At the r2SCAN with spin-orbit coupling, by independent particles and with the shift to HSE06's gap level, orthorhombic rubidium telluride Rb2Te2 (Pbam, no. 55) (gap: HSE06, wavelength: 589, thickness: 500) shows a polarization anisotropy of the absorption onset with spin-orbit coupling of 1.53 eV, a maximum theoretical photovoltaic efficiency of a 500 nm thick absorber layer including spin-orbit coupling of 22.2 % and an ion-clamped dielectric constant (independent-particle approximation, SOC included) of 5.30.